Hf2ZrIn (I4/mmm) was studied in DFT (r2SCAN) (remark: metallic, and in good metals electrons carry most of the heat), where its bulk over shear modulus equals 1.78, its longitudinal sound speed equals 4.16 km/s, its transverse sound speed equals 2.36 km/s, its mean sound speed equals 2.62 km/s, its Debye temperature equals 279 K and its minimum lattice thermal conductivity equals 0.63 W/(m K).
Y2CoPt (Pmc21) was studied in DFT (r2SCAN) (remark: metallic, and in good metals electrons carry most of the heat), where its bulk over shear modulus equals 2.78, its longitudinal sound speed equals 3.87 km/s, its transverse sound speed equals 1.91 km/s, its mean sound speed equals 2.15 km/s, its Debye temperature equals 229 K and its minimum lattice thermal conductivity equals 0.55 W/(m K).
Within r2SCAN+rVV10, C17H12Cl2N2O2Pb (P-1) is found to have a bulk over shear modulus of 3.27, a longitudinal sound speed of 2.92 km/s, a transverse sound speed of 1.36 km/s, a mean sound speed of 1.53 km/s, a Debye temperature of 203 K and a minimum lattice thermal conductivity of 0.62 W/(m K).
VCr8 (I4/mmm) was studied in DFT (r2SCAN) (remark: metallic, and in good metals electrons carry most of the heat), where its bulk over shear modulus equals 1.13, its longitudinal sound speed equals 6.21 km/s, its transverse sound speed equals 3.96 km/s, its mean sound speed equals 4.35 km/s, its Debye temperature equals 552 K and its minimum lattice thermal conductivity equals 1.4 W/(m K).